{"formula": "Mg7NiO8", "sg": "P4/mmm", "case": "neutral O vacancy, site 2e at 0 0.5 0.5, O-rich", "xc": "r²SCAN+U", "change of net moment [μB]": 0.0}
{"formula": "beta-MnTe2O5", "case": "V_Mn (q = 0) defect, Mn-rich regime", "xc": "r²SCAN+U", "change of net moment [μB]": 7}
{"formula": "suredaite (SnPbS3)", "case": "V_Sn (q = 0) defect, Sn-rich regime", "xc": "r²SCAN+rVV10", "change of net moment [μB]": 0.0}
{"formula": "BaSi7N10", "sg": "Pc", "case": "neutral Si vacancy, site 2a at 0.42 0.03 0.34, Si-rich", "xc": "DFT (r2SCAN)", "change of net moment [μB]": 0.0}
{"formula": "orthorhombic MnCl2·H2O", "sg": "Pnma", "case": "V_Mn (q = 0) defect, Mn-rich regime", "xc": "r²SCAN+U+rVV10", "change of net moment [μB]": 7}
{"formula": "tetragonal ordered Mg0.2Hg0.4Cd0.4Se", "sg": "I-4m2", "case": "V_Hg (q = 0) defect, Hg-rich regime", "xc": "r²SCAN+rVV10", "change of net moment [μB]": 0.0}
{"formula": "rhombohedral Mn2La3Sb3O14", "sg": "R-3m", "case": "V_O (q = 0) defect, O-rich environment, lattice site 18h, frac. coords 0.15 0.85 0.44", "xc": "r²SCAN+U", "change of net moment [μB]": 0.0}
{"formula": "TiSn7O16", "sg": "Immm", "case": "neutral Sn vacancy, site 4i at 0 0 0.25, Sn-rich", "xc": "DFT (r2SCAN)", "change of net moment [μB]": 0.0}
{"formula": "TiSe3", "sg": "P21/m", "case": "neutral Se vacancy, site 2e at 0.61 0.25 0.83, Se-rich", "xc": "r²SCAN+rVV10", "change of net moment [μB]": 0.0}
{"formula": "rhombohedral ordered Cs2K0.5Li0.5FeF6", "sg": "R-3m", "case": "V_F (q = 0) defect, F-rich environment, lattice site 18h, frac. coords 0.14 0.86 0.46", "xc": "r²SCAN+U", "change of net moment [μB]": 1}
{"formula": "trigonal ordered Ba0.5Sr0.5Fe2O4", "sg": "P-31m", "case": "V_Fe (q = 0) defect, Fe-rich regime", "xc": "r²SCAN+U", "change of net moment [μB]": 2}
{"formula": "K4HgAs2", "sg": "R-3m", "case": "neutral Hg vacancy, Hg-rich", "xc": "r²SCAN+rVV10", "remark": "ends as As on Hg's site beside a vacancy of As", "change of net moment [μB]": 0.0}
{"formula": "α-VO4Te", "case": "Va_V (q = 0) defect, V-rich regime", "xc": "r²SCAN+U", "change of net moment [μB]": -5}
{"formula": "C14H13N5OZn", "sg": "P-1", "case": "neutral C vacancy, site 2i at 0.35 0.35 0.5, C-rich", "xc": "r²SCAN+rVV10", "change of net moment [μB]": 0.0}
{"formula": "trigonal ordered Mg0.5Hg0.5Se", "sg": "P3m1", "case": "V_Hg (q = 0) defect, Hg-rich regime", "xc": "r²SCAN+rVV10", "change of net moment [μB]": 0.0}